Calculated properties

## CrRh6Au in P4/mmm
SevenNet-l3i5 (machine-learned potential) results
cell volume V: 116.0 Å³
number of formula units Z: 1

## ordered Mo<sub>0.5</sub>W<sub>0.5</sub>Al<sub>2</sub> in Cmmm
HSE06 results
cell volume V (12 atoms): 182.2 Å³

## Ac<sub>4</sub>AsTe<sub>3</sub> in Cmmm
r2SCAN+rVV10 results
cell volume V (16 atoms): 579.7 Å³

## CrC in Cmcm
r²SCAN results
cell volume V (Z = 4): 64.37 Å³
volume per atom: 8.047 Å³

## Re<sub>5</sub>In intermetallic in Cmmm
r²SCAN results
cell volume V: 186.1 Å³
number of formula units Z: 2

## Sc<sub>2</sub>In<sub>3</sub> intermetallic in P4/m
r²SCAN results
cell volume V (10 atoms): 225.9 Å³

## Cu<sub>2</sub>Ba<sub>3</sub>LiSe<sub>2</sub>SF<sub>3</sub> in Pmmn
HSE06 results
cell volume V: 489.4 Å³
number of atoms in the cell: 24

## AlIn<sub>3</sub>B<sub>2</sub>N<sub>6</sub> in Cm
PET-MAD-S 1.6 (machine-learned potential) results
cell volume V: 265.5 Å³
number of formula units Z: 2

## barium lutetium copper sulfide BaLuCuS<sub>3</sub> in Cmcm
r²SCAN results
cell volume V: 537.6 Å³
number of atoms in the cell: 24

## ordered Mg<sub>0.5</sub>Cd<sub>0.5</sub>Te in I-42d
r²SCAN results
cell volume V (16 atoms): 551.8 Å³

## GeSiC2 in P-4m2
TM results
cell volume V: 43.96 Å³
number of formula units Z: 1
volume per atom: 10.99 Å³

## CaRbSbCl<sub>6</sub> in P312
r²SCAN results
cell volume V (9 atoms): 304.9 Å³

## HfMoSe3Te in Pm
r2SCAN+rVV10 results
cell volume V: 297.8 Å³
number of formula units Z: 2

## ZrAuCuIn intermetallic in F-43m
r²SCAN results
cell volume V: 288.2 Å³
number of atoms in the cell: 16

## ScCo intermetallic in Pm-3m
r²SCAN results
cell volume V (2 atoms): 30.90 Å³

## tantalum tungsten molybdenum carbide TaWMo<sub>2</sub>C<sub>4</sub> in P3m1
r²SCAN results
cell volume V (Z = 1): 85.01 Å³

## La<sub>2</sub>SiCl<sub>2</sub> in P-3m1
r2SCAN+rVV10 results
cell volume V (5 atoms): 144.4 Å³
volume per atom: 28.89 Å³

## tetragonal TiSrO<sub>3</sub> in I4/mcm
GGA-PBEsol results
cell volume V (20 atoms): 236.6 Å³

## strontium copper oxide Sr<sub>2</sub>Cu<sub>3</sub>O<sub>5</sub> in Immm
vdW-DF-cx results
cell volume V (20 atoms): 278.0 Å³

## K4Fe2O3 in Ama2
r²SCAN results
cell volume V: 768.6 Å³
number of formula units Z: 4

## VFeO<sub>4</sub>-II
r2SCAN+U results
cell volume V: 286.6 Å³
number of formula units Z: 4
volume per atom: 11.94 Å³

## indium sulfide InS in R3m
r2SCAN+D4 results
cell volume V (hexagonal axes, 12 atoms): 318.5 Å³

## SmHfZr<sub>4</sub>GeNbO<sub>16</sub> in P222<sub>1</sub>
r²SCAN results
cell volume V (48 atoms): 553.9 Å³

## strontium yttrium lutetium fluoride SrYLuF<sub>8</sub> in C2
GGA-PBEsol results
cell volume V: 282.5 Å³
number of atoms in the cell: 22

## europium indium silicide EuIn<sub>2</sub>Si<sub>2</sub> in P4mm
GGA-PBEsol results
cell volume V (Z = 1): 136.5 Å³

## AuInSn intermetallic in Cm
GGA-PBEsol results
cell volume V: 434.7 Å³
number of formula units Z: 6
volume per atom: 24.15 Å³

## Rh
GGA-PBEsol results
cell volume V: 53.99 Å³
number of atoms in the cell: 4

## CuAsF<sub>6</sub> in R-3
r²SCAN results
cell volume V (hexagonal axes, Z = 3): 309.6 Å³
volume per atom: 12.90 Å³

## HgCd<sub>5</sub>STe<sub>5</sub> in Cm
GGA-PBEsol results
cell volume V (24 atoms): 781.4 Å³

## Ti<sub>6</sub>Si<sub>2</sub>CN<sub>2</sub> in C2
PET-MAD-S 1.6 (machine-learned potential) results
cell volume V: 285.7 Å³
number of formula units Z: 2

## ZnRb<sub>2</sub>Cl<sub>2</sub>Br<sub>2</sub> in I4/mmm
MACE-MPA-0 (machine-learned potential) results
cell volume V (Z = 2): 446.5 Å³
volume per atom: 31.89 Å³

## yttrium iridium gold carbide Y<sub>2</sub>IrAuC in P4/mmm
r2SCAN+SOC results
cell volume V (5 atoms): 95.95 Å³